Simulation summary

NaBiO₂ (C2/c); r²SCAN shifted to the HSE06 gap; refractive index nb at 589 nm 2.26; 589 nm refractive index for polarization 48° off the c-axis 2.38; refractive index at 589 nm in a direction 10° from the a axis 2.40
Rb2Pb3Cl8 (C2/m); r²SCAN+rVV10 shifted to the HSE06 gap; refractive index at 589 nm in a direction 4° from the a axis 1.82; refractive index at 589 nm nearly normal to the ab plane 1.84; refractive index nb at 589 nm 1.85
C₇H₁₀Al₃FNO₁₂P₃ (P1̄); r²SCAN+rVV10 shifted to the HSE06 gap; 589 nm refractive index for polarization 51° off the c-axis 1.52; refractive index at 589 nm in a direction 45° from the a axis 1.63; 589 nm refractive index for polarization 41° off the c-axis 1.64
Cs₂PaI₅Cl (I4mm); r²SCAN+rVV10 shifted to the HSE06 gap; ordinary index no at 589 nm (E ⊥ c) 1.88; n (E ∥ c, λ = 589 nm) 1.86
Pa2O3Br4 (C2/m); r²SCAN+rVV10 shifted to the HSE06 gap; refractive index nb at 589 nm 2.28; refractive index at 589 nm in a direction 20° from the a axis 2.30; 589 nm refractive index for polarization 38° off the c-axis 2.46
VICl (C2/m); r²SCAN+U+rVV10 shifted to the HSE06 gap; refractive index at 589 nm in a direction 10° from the a axis 2.02; 589 nm refractive index for polarization 11° off the c-axis 2.06; refractive index nb at 589 nm 2.08
La₃AgSiTe₇ (P6₃); r²SCAN+rVV10 shifted to the HSE06 gap; ordinary index no at 589 nm (E ⊥ c) 3.78; n (E ∥ c, λ = 589 nm) 3.65
Li₂TlNpO₆ (R3); r²SCAN shifted to the HSE06 gap + SOC; ordinary index no at 589 nm (E ⊥ c) 2.48; n (E ∥ c, λ = 589 nm) 2.45
MgFeO(PO4) (Cc); r²SCAN+U shifted to the HSE06 gap; refractive index along a* (λ = 589 nm) 1.77; refractive index nb at 589 nm 1.81; n (E ∥ c, λ = 589 nm) 2.02
Ba₄HfRu₃O₁₂ (R3̄m); r²SCAN shifted to the HSE06 gap; ordinary index no at 589 nm (E ⊥ c) 2.00; n (E ∥ c, λ = 589 nm) 2.09
La₄Al₂O₉ (P2₁/c); r²SCAN shifted to the HSE06 gap; n (E ∥ c, λ = 589 nm) 1.88; refractive index nb at 589 nm 1.88; refractive index along a* (λ = 589 nm) 1.89
MgZn₂As₂ (P3̄m1); r²SCAN shifted to the HSE06 gap; ordinary index no at 589 nm (E ⊥ c) 4.18; n (E ∥ c, λ = 589 nm) 4.21